Calculated properties

crystal & space group & theory & electronic heat capacity coefficient γ [mJ/(mol K²)] \\
\hline
V4Se7S & P3m1 & PBEsol+DMFT & 72.56 \\